Simulation summary

Crystal; Space group; Case; Method; Result
intermetallic NbRhNi; Amm2; (010)-oriented surface, 3.6 Å thick film; r²SCAN+rVV10; average DOS within approximately ±0.2 eV of the Fermi level 0.806 states/eV per atom
CuSeO₃; P2₁/m; -; r²SCAN+rVV10; elastic constant C46 -9.7 GPa
RbSr₄(BO₃)₃; Ama2; calculated at 600 K; r2SCAN; "50% quantile of the κL-weighted phonon frequency distribution 43 cm^-1; 90% quantile of the κL-weighted phonon frequency distribution 179 cm^-1"
SrGa₂Ge₂O₈; P2₁/c; start: r²SCAN; G0W0 from r²SCAN; "minimum direct gap from r²SCAN-based G₀W₀ 6.29 eV; difference between the direct and fundamental band gaps (G0W0 from r2SCAN) 0.00 eV"
Pd8In2Ge; Immm; -; r2SCAN; "reflectance at 450 nm 54 %; reflectance at 550 nm 60 %; reflectance at 633 nm 63 %; reflectance at 650 nm 64 %"
yttrium gallium fluoride (YGaF₆); Fm-3m; -; HSE06; calculated band gap 9.03 eV
lithium beryllium silicide (Li₂BeSi); F-43m; -; PET-OMAD-S (machine-learned potential); softest optical mode frequency at q = 0 (negative if unstable) 334.8 cm^-1
hafnium chromium silicide (Hf₂Cr₃Si); R-3m; -; r2SCAN; "principal EFG component Vzz at the Hf site -10.1 ×10²¹ V/m²; asymmetry parameter η of the Hf EFG tensor 0.05; Hf quadrupolar coupling magnitude 821 MHz; highest Hf NQR frequency 176 MHz; principal EFG component Vzz at the Cr site 4.86 ×10²¹ V/m²; asymmetry parameter η of the Cr EFG tensor 0.52"